Calculated properties

Hf5Zr3 [Pmm2] by DFT (r2SCAN) => interband ε2 (0.5 eV) 21, interband ε2 (0.75 eV) 42, interband ε2 (1 eV) 45, interband ε2 (1.25 eV) 31, interband ε2 (1.5 eV) 29, interband ε2 (2 eV) 30
Sr$_2$Pd$_3$In [#194] by DFT (r2SCAN) => interband ε2 (0.5 eV) 51, interband ε2 (0.75 eV) 45, interband ε2 (1 eV) 27, interband ε2 (1.25 eV) 20, interband ε2 (1.5 eV) 19, interband ε2 (2 eV) 13
YAuSn [#186] by DFT (r2SCAN) => interband ε2 (3 eV) 14, interband ε2 (5 eV) 8.4
ZrNbAs [#139] by DFT (r2SCAN) => interband ε2 (3 eV) 16, interband ε2 (5 eV) 10
Ni$_5$CuAl$_6$ [#65] by DFT (r2SCAN) => interband ε2 (0.5 eV) 40, interband ε2 (0.75 eV) 14, interband ε2 (1 eV) 6.8, interband ε2 (1.25 eV) 4.0, interband ε2 (1.5 eV) 3.2, interband ε2 (2 eV) 6.9
TiSe$_2$ (titanium diselenide) [#166] by r²SCAN+rVV10 => interband ε2 (3 eV) 5.2, interband ε2 (5 eV) 7.4
MgAu3Ga [Pmmn] by DFT (r2SCAN) => interband ε2 (3 eV) 8.4, interband ε2 (5 eV) 4.2
Zr9Mo4Ni [P63/mmc] by DFT (r2SCAN) => interband ε2 (0.5 eV) 107, interband ε2 (0.75 eV) 76, interband ε2 (1 eV) 52, interband ε2 (1.25 eV) 44, interband ε2 (1.5 eV) 39, interband ε2 (2 eV) 27
HfRh$_6$Sb [#123] by DFT (r2SCAN) => interband ε2 (0.5 eV) 33, interband ε2 (0.75 eV) 37, interband ε2 (1 eV) 54, interband ε2 (1.25 eV) 44, interband ε2 (1.5 eV) 47, interband ε2 (2 eV) 35
BaRh$_2$Zn$_5$ [#71] by DFT (r2SCAN) => interband ε2 (3 eV) 6.3, interband ε2 (5 eV) 5.4
Ni$_3$Sb$_2$Se$_2$ [#12] by DFT (r2SCAN) => interband ε2 (0.5 eV) 75, interband ε2 (0.75 eV) 54, interband ε2 (1 eV) 42, interband ε2 (1.25 eV) 30, interband ε2 (1.5 eV) 26, interband ε2 (2 eV) 20
Ca$_2$ScInO [#123] by DFT (r2SCAN) => interband ε2 (0.5 eV) 22, interband ε2 (0.75 eV) 21, interband ε2 (1 eV) 18, interband ε2 (1.25 eV) 18, interband ε2 (1.5 eV) 18, interband ε2 (2 eV) 18
SrPtCu2 [R3m] by DFT (r2SCAN) => interband ε2 (3 eV) 7.0, interband ε2 (5 eV) 4.5
Mg$_2$Cu$_3$Zn [#194] by DFT (r2SCAN) => interband ε2 (0.5 eV) 129, interband ε2 (0.75 eV) 80, interband ε2 (1 eV) 47, interband ε2 (1.25 eV) 30, interband ε2 (1.5 eV) 22, interband ε2 (2 eV) 14
CaMg$_2$In [#59] by DFT (r2SCAN) => interband ε2 (0.5 eV) 33, interband ε2 (0.75 eV) 45, interband ε2 (1 eV) 43, interband ε2 (1.25 eV) 35, interband ε2 (1.5 eV) 30, interband ε2 (2 eV) 24
Zn$_2$Sn$_2$As$_3$N [#5] by DFT (r2SCAN) => interband ε2 (0.5 eV) 3.0, interband ε2 (0.75 eV) 2.9, interband ε2 (1 eV) 3.1, interband ε2 (1.25 eV) 3.4, interband ε2 (1.5 eV) 5.0, interband ε2 (2 eV) 9.0
SrCa$_2$LaAu$_4$ [#166] by DFT (r2SCAN) => interband ε2 (3 eV) 5.9, interband ε2 (5 eV) 5.7
Nb$_2$AuAl$_3$ [#194] by DFT (r2SCAN) => interband ε2 (3 eV) 14, interband ε2 (5 eV) 10
CoNi₂AgN [P4/mmm] by DFT (r2SCAN) => interband ε2 (0.5 eV) 48, interband ε2 (0.75 eV) 28, interband ε2 (1 eV) 28, interband ε2 (1.25 eV) 23, interband ε2 (1.5 eV) 16, interband ε2 (2 eV) 14
MgPdAl [Imma] by DFT (r2SCAN) => interband ε2 (0.5 eV) 62, interband ε2 (0.75 eV) 44, interband ε2 (1 eV) 38, interband ε2 (1.25 eV) 26, interband ε2 (1.5 eV) 17, interband ε2 (2 eV) 18
Th$_2$Hg [#140] by DFT (r2SCAN) => interband ε2 (3 eV) 7.8, interband ε2 (5 eV) 5.4
VW$_{14}$Mo [#65] by DFT (r2SCAN) => interband ε2 (0.5 eV) 16, interband ε2 (0.75 eV) 26, interband ε2 (1 eV) 23, interband ε2 (1.25 eV) 26, interband ε2 (1.5 eV) 27, interband ε2 (2 eV) 25
MnCoRhZn [#216] by DFT (r2SCAN) => interband ε2 (0.5 eV) 58, interband ε2 (0.75 eV) 33, interband ε2 (1 eV) 37, interband ε2 (1.25 eV) 29, interband ε2 (1.5 eV) 30, interband ε2 (2 eV) 27
La$_4$SiTeS$_2$ [#10] by r²SCAN+rVV10 => interband ε2 (0.5 eV) 17, interband ε2 (0.75 eV) 9.4, interband ε2 (1 eV) 5.8, interband ε2 (1.25 eV) 6.5, interband ε2 (1.5 eV) 7.5, interband ε2 (2 eV) 5.6